Computed values

Al₂IrSc (Cmcm) by r2SCAN meta-GGA => spectral reflectance R(λ) at 450 nm 45 %, spectral reflectance R(λ) at 550 nm 53 %, spectral reflectance R(λ) at 633 nm 56 %, spectral reflectance R(λ) at 650 nm 57 %
In₂Ni₄LaCa (Pmm2), neutral lanthanum on the indium site (LaIn) (site 1 of 2), supercell size: 32 atoms by r2SCAN meta-GGA => average nearest-neighbor outward relaxation at the defect site 0.125 Å, maximum atomic displacement in the host lattice 0.213 Å
L21 AlHfNi₂ by BEEF-vdW => V/N 14.2 Å³/atom
cubic Cu₃B₇O₁₃Br boracite by r2SCAN meta-GGA => hull distance 0.0 meV/atom, cohesive energy per atom 5.97 eV atom⁻¹, ρ 4.31 g/cm³
RuIrW₂ (P4/mmm) by DFT (PBEsol) => lowest q = 0 optical phonon frequency ν_opt (minus sign if imaginary) 110.2 cm⁻¹, ρ_ab (phonon-limited, 300 K) 9.695 μΩ cm, phonon-induced electrical resistivity in the c direction at room temperature 15.70 μΩ cm, λ_e-ph 0.572, mean free path l_e of conduction electrons at room temperature 6.608 nm
B-Ta₂O₅ (C2/c), sulfur-for-oxygen substitution (SO), crystallographic site 8f, atomic coordinates (0.11, 0.45, 0.97) by HSE06 hybrid DFT (remark: further charges may be stable) => transition level (+4/0) above E_v 2.60 eV, transition level (+4/0) below E_c 2.11 eV
Pd₃FeBi₂O₈ (P1̄) by r2SCAN+U => volume magnetization μ_0M 0.32 T, spin polarization at E_F 58 %
WTi₃N₆ (P2/m) by r2SCAN meta-GGA => ρ 5.87 g/cm³, cohesive energy per atom 6.36 eV atom⁻¹, N(E_F) 0.15 per eV per atom
hcp Re (P63/mmc) by r2SCAN meta-GGA => ΔH_f 0.00 eV atom⁻¹
V(CN2)F (Cmcm) by r2SCAN+rVV10 => stiffness coefficient c11 266 GPa, stiffness coefficient c12 27.2 GPa, stiffness coefficient c13 35.3 GPa, stiffness coefficient c22 65.4 GPa, stiffness coefficient c23 16.0 GPa, stiffness coefficient c33 52.3 GPa
Yb₃LaS₆ (P2₁/m) by r2SCAN+rVV10 => net spin moment 0.00 μ_B/atom
GaAlMg₃S₆ (R3m) by r2SCAN meta-GGA => ΔH_f -1.26 eV atom⁻¹
wurtzite-derived WZn₃N₄ by r2SCAN meta-GGA => largest component of the Pockels tensor 1.83 pm/V, maximum electro-optic figure of merit n³r 31.1 pm/V, max. EO figure of merit n³r/ε_r (ε_r parallel to the field) 2.33 pm/V
C₁₆H₁₀ClN₃O₂Zn (P2₁/m) by r2SCAN+rVV10 => rigidity modulus 10.3 GPa, tensile modulus 27.1 GPa, Poisson coefficient 0.32, ρ 1.91 g/cm³, K 18.7 GPa, universal elastic anisotropy (A_U) 14
InLa₅S₈ (I4̄) by r2SCAN meta-GGA => Fröhlich coupling constant α for electrons 1.73, stabilisation energy of the electron polaron 55 meV, polaronic electron mass 1.2 m_e, hole Fröhlich parameter α_h 1.65, hole-polaron binding energy E_b 53 meV, polaron mass for holes 1.1 m_e
ScSeS (C2/m) by HSE06 with spin–orbit coupling => intrinsic Seebeck coefficient at 600 K with DOS scattering -279 uV/K, intrinsic Seebeck coefficient at 900 K with DOS scattering -292 uV/K
Ca(HF)(AsF6)2 (P21/c) by r2SCAN meta-GGA => electron density-of-states effective mass 1.1 m_e, 300 K effective density of conduction-band states N_C 2.8e+19 cm^-3, energy separation to the next conduction band 0.38 eV, valence-band density-of-states effective mass 27 m_e, N_v at room temperature 3.5e+21 cm^-3, energy spacing of the two uppermost valence bands 0.00 eV
Sn₂Au₂Pd₃ (R3̄m) by r2SCAN meta-GGA => spectral reflectance R(λ) at 450 nm 52 %, spectral reflectance R(λ) at 550 nm 56 %, spectral reflectance R(λ) at 633 nm 54 %, spectral reflectance R(λ) at 650 nm 55 %
Pd₆Ca₂Sb (R3̄m), spin-restricted by r2SCAN meta-GGA => V/N 19.1 Å³/atom
ScGaO3 (C2/c) by r2SCAN meta-GGA => stiffness coefficient c11 234 GPa, stiffness coefficient c12 129 GPa, stiffness coefficient c13 123 GPa, stiffness coefficient c22 241 GPa, stiffness coefficient c23 115 GPa, stiffness coefficient c33 301 GPa
Ti₃MgS₆ (P3̄m1) by r2SCAN with spin–orbit coupling => spin magnetization 0.12 T
MnTlTeO₆ (P312) by HSE06 hybrid DFT => computed bandgap energy 0.00 eV
ZrBa₆Se₅S₃ (Fmm2) by DFT (PBEsol) => ε_∞ (isotropic average) 5.350, direction-averaged n(0) 2.313
V₆SiC₄ (Cmcm) by r2SCAN meta-GGA => stiffness coefficient c44 117 GPa, stiffness coefficient c55 185 GPa, stiffness coefficient c66 204 GPa
CuGe₂Bi₃ (Cc), 1 GPa by r2SCAN meta-GGA => unit cell dimension a 7.613 Å, b 13.24 Å, c 7.630 Å, ρ 7.656 g/cm³, mean distance to the closest neighbouring atom 2.632 Å, mean bond length between the Bi site and its 4 nearest neighbours 2.703 Å
epsilon-FeSi (P213) by r2SCAN meta-GGA (remark: the magnetic order is undecided) => net spin moment 0.00 μ_B/atom [expt.: FeSi (phase not stated): saturation moment per atom = 0.1 μB (5 K, disordered alloy, per Fe atom, magnetisation measurements)]
GeTaSe₄ (C2/m) by r2SCAN+rVV10 => ΔH_f -0.56 eV atom⁻¹
HfOs/GaP (110) interface by r2SCAN with HSE06 band edges (remark: this method failed its lab check) => barrier height Φ_Bn 1.01 eV, barrier height Φ_Bp 1.22 eV
Rh3Ir2 (P21/m) by r2SCAN meta-GGA => CIE L* 92, a* coordinate in CIELAB color space -1, CIELAB b* 2, CIELAB chroma C* 2
CaCePd2P2 (P-3m1) by HSE06 hybrid DFT => max abs(m) in Ce atomic spheres 0.97 μ_B
tetragonal perovskite HfSrO₃, nitrogen-for-oxygen substitution (NO), 4a (0, 0, 0.25) by r2SCAN with HSE06 band edges (remark: The perfect crystal gains by a distortion that a defect or a carrier set off in another calculation, so it is probably unstable at 0 K, and these numbers are for the undistorted form) => PL band width W(300 K) for electron capture by the 0 state 0.69 eV
Al₄RuCa (Pmma) by r2SCAN meta-GGA => bulk modulus B_0 79 GPa